## LiCrSnF$_6$ [P312]
r2SCAN+U results
mean Bader charge (Li): 0.92 e
mean Bader charge (Cr): 2.05 e
mean Bader charge (Sn): 1.73 e
mean Bader charge (F): -0.78 e

## Y$_2$PdTe$_3$ [Pnma]
r2SCAN+rVV10 shifted to the HSE06 gap results
refractive index at 589 nm (along a): 4.39
refractive index at 589 nm (along b): 3.81
refractive index at 589 nm (along c): 4.07

## Ca$_4$SbBr$_5$ [P2/m]
r2SCAN+rVV10 results
magnetic moment: 0.00 μB per atom

## BaSn$_4$Bi$_2$ [C2/m]
r2SCAN+rVV10 results
wavelength (dip in reflectance): 480 nm
reflectance (dip in reflectance): 68 %